DFT results

CsCu2F7 (space group #15)
functional: HSE06
calculated bandgap: 3.34 eV

AgZn2GaSe4 (space group #6), n-type conduction
functional: HSE06 + spin-orbit coupling
Seebeck coefficient α for a doping density of 1e+18/cm³ at 900 K: -281 μV/K
Seebeck coefficient α for a doping density of 1e+19/cm³ at 900 K: -199 μV/K
Seebeck coefficient α for a doping density of 1e+20/cm³ at 900 K: -78 μV/K

C18H10Cl8CuF4N2S2 (space group P-1), (10-1) surface, ending in H over Cl
functional: r2SCAN+rVV10
calculated surface band gap: 1.42 eV

In4As3Sb (space group Pmm2), Sn substituting for As (site 2 of 2), 1 in 12
functional: PET-OMAD-S+D3(BJ) (machine-learned potential)
ΔE_sub: 1.04 eV

Mg3Cu2Al7 (space group #166)
functional: r2SCAN
reflectivity at 450 nm: 81 %
reflectivity at 550 nm: 80 %
reflectivity at 633 nm: 79 %
reflectivity at 650 nm: 79 %

TiNb4Mo3 (space group #47)
functional: phonons alone in r2SCAN, at 300 K
electron mean free path λ at room temperature (r2SCAN): 5.1 nm

NbW2Si6 (space group C222)
functional: r2SCAN
stiffness coefficient c11: 421 GPa
stiffness coefficient c12: 76.5 GPa
stiffness coefficient c13: 120 GPa
stiffness coefficient c22: 445 GPa
stiffness coefficient c23: 113 GPa
stiffness coefficient c33: 488 GPa

P4O7S (space group #2)
functional: r2SCAN+rVV10
electron effective mass m*: 1.80 m0

PtCu2Sn2 (space group #187)
functional: MS2
remark: doubtful: it includes the strain energy of another functional's geometry
ΔHf: -0.15 eV/atom

MgIr5Zn6 (space group Immm)
functional: r2SCAN
cell volume per atom: 13.8 Å3/atom

ML WSe2 supported on Sc(10-10)
functional: r2SCAN+rVV10 with HSE06 band edges
remark: the sheet didn't stay whole; this method failed a lab check: a barrier's change between two contacts, against spectra
electron Schottky barrier: 0.830 eV
hole Schottky barrier: 0.919 eV

Sc2InAl (space group #123)
functional: r2SCAN
cell volume per atom: 20.8 Å3/atom

Pd12Al3Sb (space group #123)
functional: r2SCAN
reflectivity at 450 nm: 64 %
reflectivity at 550 nm: 61 %
reflectivity at 633 nm: 62 %
reflectivity at 650 nm: 62 %

Bi4Te4SeS (space group #10), lattice fixed to that of Sn4Te4SeS
functional: r2SCAN+rVV10
remark: without LO-TO splitting
top zone-centre optical mode: 195 cm^-1

Ag2InCl5 (space group Cm)
functional: HSE06
calculated direct band gap: 2.87 eV
bandgap calculated with spin–orbit coupling (SOC): 2.85 eV

NiPt5 (space group P-62m)
functional: r2SCAN
volume-specific absorption cross-section σ_abs/V of a small sphere in H₂O (400–700 nm): 14 μm²/μm³
volume-specific absorption cross-section σ_abs/V of a small sphere in H₂O (700–1350 nm): 2.7 μm²/μm³